r2SCAN+rVV10 with HSE06 band edges run on P41212 TeO2(101) on Pm-3m BaSnO3(100) finished: valence band discontinuity ΔE_v (positive if higher in TeO2) = 0.123 eV, conduction band discontinuity ΔE_c (positive if higher in TeO2) = 1.66 eV